Calculated properties

r2SCANh run on Ba2InSbO6 in Fm-3m finished: unit cell volume = 564.8 Å³, number of atoms in the cell = 40, volume per atom = 14.12 Å³
PET-MAD-S 1.6 (machine-learned potential) run on Al3GaSb3As in Pmm2, No. 25 finished: conventional cell volume = 221.6 Å³, number of atoms in the cell = 8